Simulation summary

Crystal; Symmetry; Case; Theory; Theoretical minimum vertical band gap [eV]
Na2TeBr4I2; I4/m, tetragonal; -; PBEsol; 1.334
CsTlO2; R-3m; (11-20) surface, 7.1 Å film; WC; 1.820